r2SCAN+U predicts that Cr2TiO6 (P42/mnm) has a net moment of 4.00 μB/formula unit.
r2SCAN+D4 gives HSF (P-4) a net moment of 0.00 μB/formula unit.
r2SCAN+rVV10 predicts that KNa2Ni2N2 (P4/mbm) has a net moment of 0.00 μB/formula unit.
DFT-PBEsol gives Ni4Pd (I4/mmm, no. 139) a net moment of 2.88 μB/formula unit.
DFT-r2SCAN predicts that Cr2Y2O7 (Fd-3m, no. 227) has a net moment of 4.00 μB/formula unit.
DFT-r2SCAN predicts that Rh2CoNiAl4 (P4/mmm) has a net moment of 0.31 μB/formula unit.
DFT-r2SCAN gives Zn2Cu4MnSc (P4/mmm, no. 123) a net moment of 0.00 μB/formula unit.
r2SCAN+rVV10 gives Y2GeTe4 (Cm, no. 8) a net moment of 0.00 μB/formula unit.
DFT-r2SCAN gives hexagonal VSi2 a net moment of 0.00 μB/formula unit.
DFT-r2SCAN predicts that Ir3AlSi3 (P41212) has a net moment of 0.00 μB/formula unit.
r2SCAN+rVV10 predicts that Th(CO3)(OH)2 (P21) has a net moment of 0.00 μB/formula unit.
DFT-r2SCAN gives SnCdCu4 (P-6m2, no. 187) a net moment of 0.00 μB/formula unit.
DFT-PBEsol predicts that HfCrAs (Pnma) has a net moment of 0.00 μB/formula unit.
DFT-r2SCAN gives Y2C electride (R-3m) a net moment of 0.29 μB/formula unit.
DFT (LDA) predicts that Fe2ReSi3 (Cmmm, no. 65) (remark: another spin order may be lower) has a net moment of 2.95 μB/formula unit.
r2SCAN+rVV10 predicts that AuCa2O3 (C2/m, no. 12) has a net moment of 0.00 μB/formula unit.
DFT-r2SCAN gives L12 Fe3Pt (Pm-3m) a net moment of 9.31 μB/formula unit.
r2SCAN+rVV10 gives Ti2ZnGeS6 (Pm, no. 6) a net moment of 0.00 μB/formula unit.
DFT-r2SCAN predicts that Al3Mn2Si (C2, no. 5) has a net moment of 0.00 μB/formula unit.
DFT-r2SCAN predicts that Nb2Ni2Co2O9 (P-3c1, no. 165) has a net moment of 0.00 μB/formula unit.
HSEsol gives BaY2MgAl2Hf2O12 (I-42d) a net moment of 0.00 μB/formula unit.
DFT (LDA) predicts that CrZn3As2Cl2 (Cmm2) (remark: another spin order may be lower) has a net moment of 3.92 μB/formula unit.
r2SCAN+rVV10 predicts that PdAg2Cl4 (P2_1/c, no. 14) has a net moment of 0.00 μB/formula unit.
DFT-r2SCAN predicts that Rb3RhF7 (Cm) has a net moment of 1.00 μB/formula unit.